formula & space group & method & result \\
\hline
Fr2RbCeCl6 (francium rubidium cerium chloride) & Fm-3m & r2SCAN+U & volume of the conventional unit cell 1600 Å³; number of atoms in the cell 40 \\
Mg2HgZn2Te5 (magnesium mercury zinc telluride) & R3m & DFT (r2SCAN) & volume of the conventional unit cell (hexagonal axes) 958.6 Å³; number of atoms in the cell 30 \\
chalcopyrite CdSnAs2 & - & PET-OMat-S (machine-learned potential) & volume of the conventional unit cell (Z = 4) 473.7 Å³ \\
MgAg2GeSe4 & P1 & DFT (r2SCAN) & volume of the conventional unit cell (16 atoms) 413.6 Å³ \\
ScTiAl6 intermetallic & Fm-3m & DFT (r2SCAN) & volume of the conventional unit cell 519.7 Å³; number of atoms in the cell 32 \\
NaK2TlBr4 (sodium potassium thallium bromide) & Cmmm & DFT (PBEsol) & volume of the conventional unit cell (16 atoms) 524.7 Å³ \\
NaHgAs3O6 & R3 & MACE-MPA-0 (machine-learned potential) & volume of the conventional unit cell (hexagonal axes, Z = 3) 626.2 Å³; volume per atom 18.98 Å³ \\
PtPd intermetallic & P-6m2 & hybrid DFT (HSE06) & volume of the conventional unit cell 30.07 Å³; number of formula units Z 1 \\
WTiC & P-3m1 & r2SCAN+SOC & volume of the conventional unit cell (Z = 2) 75.48 Å³; volume per atom 12.58 Å³ \\
TlBiS2 (thallium bismuth sulfide) & R-3m & HSEsol & volume of the conventional unit cell (hexagonal axes) 314.8 Å³; number of atoms in the cell 12; volume per atom 26.23 Å³ \\
YNi3Tl2 & Cmmm & PET-OMat-S (machine-learned potential) & volume of the conventional unit cell (12 atoms) 218.3 Å³ \\
Ga2STe2 & R3m & PBE+D3(BJ) & volume of the conventional unit cell (hexagonal axes, 15 atoms) 354.7 Å³ \\